BGSe [Pc] / BLYP / unit cell volume: 727.0 Å³ / number of atoms in the cell: 24
Al$_3$Ag$_4$ [R3] / HSE06 / cell volume (hexagonal axes): 350.8 Å³ / number of atoms in the cell: 21
AlBNP [P3m1] / GGA-PBEsol / volume of the conventional unit cell: 45.73 Å³ / number of atoms in the cell: 4 / volume per atom: 11.43 Å³
Ru$_2$LaP$_2$ [I4/mmm] / PET-MAD-S 1.6 (machine-learned potential) / unit cell volume (10 atoms): 180.9 Å³
MnPr$_2$BaS$_5$ [I4/mcm] / GGA-PBE / unit-cell volume (Z = 4): 867.2 Å³
AlLu$_4$LiTe$_8$ [F$\bar{4}$3m] / GGA-PBEsol / unit cell volume (Z = 4): 1762 Å³ / volume per atom: 31.46 Å³
ZnCuLa$_2$Si$_2$ [P$\bar{6}$m2] / GGA-PBEsol / cell volume V (6 atoms): 127.6 Å³
MoCr$_7$Ho$_8$O$_{32}$ [I222] / r²SCAN / cell volume V (96 atoms): 1259 Å³
Pb$_2$Os$_2$Hf$_3$ [I4/mmm] / r²SCAN / unit cell volume: 299.5 Å³ / number of formula units Z: 2
Au$_3$Ca$_2$ [Cmcm] / r²SCAN / cell volume V (Z = 4): 480.0 Å³ / volume per atom: 24.00 Å³
silver(I,III) oxide [R3m] / MACE-MPA-0 (machine-learned potential) / unit cell volume (hexagonal axes): 99.83 Å³ / number of formula units Z: 3
GaIn$_2$PAs$_2$ [P3m1] / PBE+D3(BJ) / volume of the conventional unit cell: 154.3 Å³ / number of formula units Z: 1